- ScRuRhSi (F-43m): r2SCAN meta-GGA absorption of a small sphere in water (400 to 700 nm) 11 μm²/μm³, absorption of a small sphere in water (700 to 1350 nm) 3.5 μm²/μm³